Calculations on CeCoNiAs2 (space group P4/nmm) (-2.4% uniaxial strain along [110]) with r²SCAN yield an average strain perpendicular to the loading direction of 0.835 %.